First-principles data

Crystal & Symmetry & Case & Theory & Remark & Result \\
\hline
Hf2GaC & R-3m & -1.5% uniaxial strain along [11-20] & r²SCAN & - & c lattice constant 20.85 Å; ρ_calc 11.39 g/cm³; mean nearest-neighbor separation 2.419 Å; min. Hf–1NN distance 2.255 Å; longest Hf–X distance (X = first-shell neighbor) 2.275 Å; average lateral strain 0.337 % \\
WTa2V3C6 & P4mm, No. 99 & - & OFR2 & - & formation energy -0.48 eV/atom \\
NbRh2Al & P4/mmm & on the lattice of MoRh2Al & PBEsol & - & intrinsic resistivity at 300 K 9.2 uOhm cm \\
Mg4Ag5Bi & P4/mmm & - & r²SCAN & - & shear modulus 20.6 GPa; E 56.2 GPa; Poisson coefficient 0.36; ρ_calc 7.26 g/cm³; modulus of hydrostatic compression 69.2 GPa; elastic anisotropy (universal index) 2.1 \\
Ca3SnF2 & Cmcm & - & HSE06 + spin-orbit coupling & - & undoped a-axis Seebeck coefficient at 900 K -68 uV/K; thermopower S (undoped, b direction, 900 K) -421 uV/K; Seebeck coefficient S_c of the undoped material at 900 K -705 uV/K \\
TaTiN2 & P4/mmm, No. 123 & dilute-limit Cu incorporation & r²SCAN & it replaces Ta & enthalpy of solution at saturation 0.32 eV; volume change -1.3 Å³ per solute atom \\
Au2NaKTe2 & Amm2, No. 38 & - & r²SCAN & - & hole conductivity effective mass (directional harmonic mean) 0.623 m₀ \\
Na2Mg2PAs & P4mm & - & PBEsol & doubtful & hole conductivity effective mass (directional harmonic mean) 0.318 m₀ \\
GaIn2BAs4 & Pmm2, No. 25 & O_{i}^0 defect, supercell size: 32 atoms, reference: pure elements & MACE-MPA-0 (machine-learned potential) & - & E_form -2.08 eV \\
TiNi4 & I4/m & - & PBEsol & without LO-TO splitting & highest Γ-point phonon frequency 261 cm⁻¹ \\
Cu2Sr & Fd-3m, No. 227 & - & r²SCAN & - & ρ_calc 6.128 g/cm³; mean nearest-neighbor separation 2.898 Å; lattice parameter a 7.750 Å; mean distance d_avg of the 6 nearest atoms from the Cu site 2.740 Å \\
In2BiAs & P-4m2 & - & r²SCAN+rVV10 & metallic, and in good metals electrons carry most of the heat & bulk-to-shear modulus ratio 2.29; v_l 3.38 km s⁻¹; transverse elastic wave velocity v_t 1.78 km s⁻¹; Debye velocity 1.99 km s⁻¹; Debye temp. 185 K; κ_L,min 0.38 W/m-K \\
VMnBiO5 & P-1, No. 2 & O 1s level & HSE06 & - & binding energy below the valence band edge 527.88 eV \\
γ-V2Cu2O7 & - & at a temperature of 300 K & r²SCAN & - & lattice thermal conductivity along the a axis 3.5 W/m-K; lattice thermal conductivity along [010] 2.3 W/m-K; phonon thermal conductivity parallel to c 2.6 W/m-K \\
AuTi6Sb2 & P-62m, No. 189 & - & r²SCAN & - & ρλ along the worst axis 66.5 ×10⁻¹⁶ Ω m² \\
LiBeP & P4/nmm & at 300 K & r²SCAN & - & frequency at 50% cumulative lattice thermal conductivity for 100 nm grains 162 cm⁻¹; frequency at 90% cumulative lattice thermal conductivity for 100 nm grains 295 cm⁻¹ \\
Pt8PdCaSr2 & R-3m, No. 166 & - & r²SCAN & - & magnitude of C_Q(Ca) 3.51 MHz; highest nuclear quadrupole resonance frequency of calcium 0.751 MHz; principal EFG component V_zz at the Pd site -11.1 ×10²¹ V/m²; asymmetry parameter of the electric field gradient at Pd 0.00; magnitude of C_Q(Pd) 177 MHz; highest nuclear quadrupole resonance frequency of palladium 53.2 MHz \\
InPt3Pd & Pnma, No. 62 & - & r²SCAN & - & principal EFG component V_zz at the Pd site -2.37 ×10²¹ V/m²; asymmetry parameter of the electric field gradient at Pd 0.36; magnitude of C_Q(Pd) 37.9 MHz; highest nuclear quadrupole resonance frequency of palladium 11.1 MHz; principal EFG component V_zz at the In site -1.55 ×10²¹ V/m²; asymmetry parameter of the electric field gradient at In 0.01 \\
GaNb4C3 & P63/mmc, No. 194 & - & r²SCAN & - & ρ_calc 7.69 g/cm³; ΔE vs. competing phases -12 meV per atom; cohesive energy (E_coh) 7.09 eV/atom; density of states at the Fermi level 0.28 per eV per atom \\
Zn2Ca3Ba & P4mm, No. 99 & - & PET-OMat-S (machine-learned potential) & - & formation energy -0.15 eV/atom \\
Fe2Mg2Ge2N & C2/m, No. 12 & - & r²SCAN & - & net magnetic moment μ 0.00 Bohr magnetons per atom \\
CuRhMg4 & I422, No. 97 & - & r²SCAN & - & reflectivity at 450 nm 63 %; reflectivity at 550 nm 64 %; reflectivity at 633 nm 67 %; reflectivity at 650 nm 67 % \\
AuFeO4 & I41md, No. 109 & - & r²SCAN & - & antiferromagnetic ordering temperature 406 K; mean-field ordering temperature 591 K; Θ_CW -589 K; magnon energy bandwidth 68 meV; spin-wave velocity along the fastest direction 27 km s⁻¹; smallest spin wave velocity 21 km s⁻¹ \\
GdLiSe2 & R-3m, No. 166 & - & r²SCAN & - & convex hull distance ΔE_hull 0.0 meV per atom; cohesive energy (E_coh) 4.58 eV/atom; ρ_calc 5.64 g/cm³ \\
Au3Rh2NiAg6 & Cmmm, No. 65 & - & PBEsol+DMFT & - & largest screened d-shell local moment in the paramagnetic phase 0.709 Bohr magnetons; maximum short-time (τ = 0) d-shell moment 1.202 Bohr magnetons \\
ZnKRbH4 & Cmcm, No. 63 & - & r²SCAN & - & hole effective mass along c 0.58 m₀; m_h* (∥ a) 1.4 m₀; b-axis hole effective mass 3.5 m₀ \\
glaserite-type V2LuK3O8 & - & p-type carriers & HSE06 + spin-orbit coupling & - & Seebeck coefficient α for a doping density of 1e+18/cm³ at 300 K 767 uV/K; Seebeck coefficient α for a doping density of 1e+19/cm³ at 300 K 569 uV/K; Seebeck coefficient α for a doping density of 1e+20/cm³ at 300 K 370 uV/K; Seebeck coefficient α for a doping density of 1e+21/cm³ at 300 K 170 uV/K \\
Al2Mg2Se5 & P-3m1, No. 164 & Se_{Al} defect & r²SCAN+rVV10 with HSE06 band edges & further charges may be stable & PL FWHM (300 K, electron capture, initial charge 0) 0.45 eV \\
Zn3Sc & Cmcm, No. 63 & - & r²SCAN & - & lightness in the CIE L*a*b* color space 81; redness (a*) 3; b* coordinate in CIELAB colour space 7; C*_ab 7 \\
KSc3Zr2S6 & P-3m1 & (01-14) surface & r²SCAN & - & work function 2.78 eV \\
2H-WSe2 & - & W_{i} defect, at the chemical potential limit most favorable to the defect & r²SCAN+rVV10 with HSE06 band edges & - & defect formation energy of the +4 charge state for E_F at the valence band edge 5.74 eV; defect formation energy of the +3 charge state for E_F at the valence band edge 4.79 eV; defect formation energy of the +1 charge state for E_F at the valence band edge 5.77 eV; defect formation energy of the -1 charge state for E_F at the valence band edge 7.50 eV; defect formation energy of the -2 charge state for E_F at the valence band edge 8.76 eV \\
RbI3 & Pnma, No. 62 & V_{Rb} defect, in equilibrium with the host's decomposition products & r²SCAN+rVV10 with HSE06 band edges & - & formation energy (E_F = E_g/2) 0.46 eV \\